DFT results

## Cs1 N4 Rb1 V2 (space group F$\bar{4}$3m, cubic)
optB88-vdW results
volume of the unit cell (32 atoms): 581.0 Å³

## Au2 Ba3 Bi2 Ca1 (space group P4$_2$/mcm, tetragonal)
r2SCAN+rVV10 results
volume of the unit cell: 530.1 Å³
number of formula units Z: 2

## Ni2 Se3 (space group R$\bar{3}$m, rhombohedral)
rVV10 results
volume of the unit cell (hexagonal axes): 270.1 Å³
number of formula units Z: 3

## Au1 Ba4 Ir2 Zn1 (space group P$\bar{6}$m2, hexagonal)
r2SCAN+rVV10 results
volume of the unit cell (8 atoms): 296.2 Å³

## chalcopyrite CuInS2 (space group I-42d)
GGA-PBEsol results
volume of the unit cell (Z = 4): 332.2 Å³

## NOBr (space group Pnma)
r2SCAN+D4 results
volume of the unit cell: 247.1 Å³
number of atoms in the cell: 12

## Ca1 H4 K1 Rb1 (space group I4mm, tetragonal)
BLYP results
volume of the unit cell: 299.2 Å³
number of formula units Z: 2

## tetragonal WSi2 (space group I4/mmm)
GGA-PBE results
volume of the unit cell (6 atoms): 81.93 Å³

## Ni3 Ru1 W1 (space group Cm, monoclinic)
r²SCAN results
volume of the unit cell: 121.7 Å³
number of formula units Z: 2

## Au1 C2 P1 Ta4 (space group P$\bar{6}$m2, hexagonal)
r²SCAN results
volume of the unit cell: 113.0 Å³
number of formula units Z: 1
volume per atom: 14.13 Å³

## Pb1 S1 Si2 (space group Cm, monoclinic)
LDA results
volume of the unit cell (Z = 6): 557.6 Å³
volume per atom: 23.23 Å³

## Ag1 Mn1 O4 V1 (space group Pc, monoclinic)
r²SCAN results
volume of the unit cell: 225.0 Å³
number of atoms in the cell: 14

## M-YTaO4 (space group C2/c)
r²SCAN results
volume of the unit cell (Z = 4): 294.3 Å³

## Ca2HfZrSb3P (space group Pm)
r²SCAN results
volume of the unit cell: 210.4 Å³
number of formula units Z: 1

## Au5 La1 Zn1 (space group I$\bar{4}$m2, tetragonal)
PET-OMat-S (machine-learned potential) results
volume of the unit cell: 280.4 Å³
number of formula units Z: 2

## C3 Mn7 (space group Pnma, orthorhombic)
r²SCAN results
volume of the unit cell: 409.2 Å³
number of formula units Z: 4

## ordered Sc$_{0.5}$In$_{0.5}$N (space group P4/mmm, tetragonal)
r2SCAN+D3(BJ)-ATM results
volume of the unit cell (4 atoms): 47.83 Å³

## Ir1 Rh1 W6 (space group Pm$\bar{3}$, cubic)
AM05 results
volume of the unit cell (8 atoms): 120.4 Å³

## ZrNbZn6 (space group P4/mmm)
optB88-vdW results
volume of the unit cell: 124.4 Å³
number of atoms in the cell: 8

## ordered CeSb$_{0.8}$As$_{0.2}$ (space group I4/mmm, tetragonal)
r2SCAN+rVV10 results
volume of the unit cell: 649.0 Å³
number of atoms in the cell: 20

## Ca1 Cu1 Ni1 (space group Cm, monoclinic)
r²SCAN results
volume of the unit cell: 218.5 Å³
number of atoms in the cell: 12

## Cu1 Ge2 S1 Se2 (space group Imm2, orthorhombic)
MACE-MPA-0 (machine-learned potential) results
volume of the unit cell: 237.1 Å³
number of formula units Z: 2

## Ga1 In1 N4 Sn1 Zn1 (space group Pm, monoclinic)
GGA-PBEsol results
volume of the unit cell: 107.3 Å³
number of atoms in the cell: 8
volume per atom: 13.41 Å³

## rocksalt strontium monoselenide (space group Fm$\bar{3}$m, cubic)
PET-OMAD-S (machine-learned potential) results
volume of the unit cell: 238.0 Å³
number of atoms in the cell: 8

## huntite-type GdAl$_3$B$_4$O$_{12}$
PBE+U results
volume of the unit cell (hexagonal axes, 60 atoms): 559.8 Å³

## O48 Te11 U1 W4 (space group P$\bar{1}$, triclinic)
r2SCANh results
volume of the unit cell: 765.4 Å³
number of atoms in the cell: 64
volume per atom: 11.96 Å³

## cryolite-type sodium hexafluoroscandate
r2SCAN+rVV10 results
volume of the unit cell (20 atoms): 253.0 Å³

## Hf1 S1 Se7 Sn3 (space group Cm, monoclinic)
optB88-vdW results
volume of the unit cell (24 atoms): 643.5 Å³

## VSeCl (space group I-4m2)
r²SCAN results
volume of the unit cell: 524.4 Å³
number of atoms in the cell: 24

## Ga1 In1 P2 (space group Pmc2$_1$, orthorhombic)
HSE results
volume of the unit cell: 182.9 Å³
number of formula units Z: 2
volume per atom: 22.86 Å³

## Sb2 Yb1 Zn2 (space group P$\bar{3}$m1, trigonal)
PET-OMat-S (machine-learned potential) results
remark: doubtful: it relaxed to a cell whose proportions differ from the given one's by over 8%
volume of the unit cell: 123.8 Å³
number of formula units Z: 1

## ReNi2Os (space group Cmcm)
r²SCAN results
volume of the unit cell: 198.1 Å³
number of formula units Z: 4
volume per atom: 12.38 Å³